Simulation summary

Within r2SCAN and r2SCAN+rVV10, Cu$_{3}$NbTe$_{3}$S [R3m] is found to have a high-frequency dielectric constant ε$_{∞}$ of 8.71, a lattice contribution to the static dielectric constant of 0.32, an index of refraction of 2.95, a n$_{max}$ − n$_{min}$ of 0.165, a below-bandgap Fresnel reflectance of 0.244 and an electronic part of the polarisability (α$_{el}$) of 33.5 Å³ per formula unit.
hexagonal Na3P [P63/mmc] was studied in HSE06 hybrid DFT, where its high-frequency dielectric constant ε$_{∞}$ equals 6.42, its index of refraction equals 2.53, its n$_{max}$ − n$_{min}$ equals 0.019, its below-bandgap Fresnel reflectance equals 0.189 and its electronic part of the polarisability (α$_{el}$) equals 14.2 Å³ per formula unit.